DFT results

At the DFT-r2SCAN level, CaMg3O4 (Pm-3m) shows a ΔE_mix vs. Fm-3m CaO and Fm-3m MgO of 166.2 meV/atom.